Task: estimate the LDA result for trigonal S (sulfur) (P3₂21).
Answer: unit cell volume 63.76 Å³ and number of atoms in the cell 3

Task: estimate the r2SCAN result for monoclinic K₃BiF₈ (potassium bismuth fluoride) (C2/c).
Answer: unit cell volume 799.2 Å³, number of atoms in the cell 48 and volume per atom 16.65 Å³

Task: estimate the PBEsol result for tetragonal BaEuZr₂O₆ (barium europium zirconium oxide) (P4/mmm).
Answer: unit cell volume (Z = 1) 143.5 Å³

Task: estimate the r2SCAN-L result for orthorhombic Mo₅W intermetallic (Cmmm).
Answer: unit cell volume (Z = 2) 190.4 Å³ and volume per atom 15.86 Å³

Q: What does r2SCAN+U give for monoclinic CuMnTeO₆ (C2)?
A: The unit cell volume is 193.3 Å³ and the number of formula units Z is 2.

Task: estimate the PBEsol result for tetragonal Ti₂ZnIn intermetallic (P4/mmm).
Answer: unit cell volume 66.48 Å³ and number of formula units Z 1

Task: estimate the r2SCAN+rVV10 result for monoclinic UV₂O₈ (uranyl metavanadate) (C2/m).
Answer: unit cell volume 258.9 Å³ and number of atoms in the cell 22

Task: estimate the r2SCAN result for cubic TiNiCoAl intermetallic (F4̄3m) (remark: doubtful: a missing or small moment may come from starting with too little spin, or none).
Answer: unit cell volume (Z = 4) 196.3 Å³

Q: What does r2SCAN give for cubic Y₃₁ZrAg₃₂ intermetallic (Im3̄m)?
A: The unit cell volume (Z = 2) is 3034 Å³ and the volume per atom is 23.70 Å³.

Q: What does PET-OMAD-S+D3(BJ) (machine-learned potential) give for monoclinic Sn₃S₂Se₄ (C2/m)?
A: The unit cell volume (Z = 2) is 409.3 Å³.

Q: What does HSE06 give for monoclinic Ti₃Fe₅RuSi₂Ge (Cm)?
A: The unit cell volume (Z = 2) is 280.1 Å³.

Task: estimate the r2SCAN+D3(BJ) result for trigonal InGa₇Se₇S (P3m1).
Answer: unit cell volume 395.1 Å³ and number of formula units Z 1

Q: What does r2SCAN+rVV10 give for monoclinic ICl₅ (iodine pentachloride) (Pm)?
A: The unit cell volume is 188.8 Å³, the number of formula units Z is 1 and the volume per atom is 31.47 Å³.

Q: What does r2SCAN+U give for orthorhombic NiSeO₃ (nickel selenite) (Pnma)?
A: The unit cell volume is 220.6 Å³ and the number of atoms in the cell is 20.

Task: estimate the r2SCAN+U result for tetragonal BeMnF₄ (beryllium manganese fluoride) (I4₁/a).
Answer: unit cell volume 235.4 Å³ and number of formula units Z 4

Q: What does PET-OMAD-S (machine-learned potential) give for CsRbSnIBr5 (Imm2)?
A: The unit cell volume is 645.0 Å³ and the number of formula units Z is 2.